* In2CuCa (space group Cmcm, orthorhombic): r²SCAN total spin moment 0.00 μB/formula unit
* tetradymite-type Bi2Te2Se (space group R-3m): rev-vdW-DF2 total spin moment 0.00 μB/formula unit
* Sr3LaC2N4F5 (space group Cm, monoclinic): HSE06+D3 total spin moment 0.00 μB/formula unit
* InCuO3 (space group R3m, rhombohedral): r²SCAN total spin moment 0.00 μB/formula unit
* AlB2-type MnB2: rSCAN total spin moment 0.00 μB/formula unit
* ferberite (FeWO4) (space group P2/c): r2SCAN+U+rVV10 total spin moment 0.00 μB/formula unit
* Ti2BaAs2 (space group I4/mmm, tetragonal): r²SCAN total spin moment 0.00 μB/formula unit
* Ag2Cr3Hf4Si3O24 (space group P1): r²SCAN total spin moment 0.00 μB/formula unit